Calculated properties

We ran r2SCAN on TiCr5Ga2 (P-4m2) (at 300 K) and found that its third- to second-order force ratio F3/F2 in percent at classical thermal displacements is 14, its 4ph percentage of the scattering rate of heat-carrying modes is 14 and its 100 × κC/(κP + κC) is 1.
When triclinic ordered Zn0.75Cd0.25S0.25Se0.5Te0.25 (P1, #1) (+1.6% [001] uniaxial strain) is calculated with PBEsol, the V/N is 24.3 A^3/atom.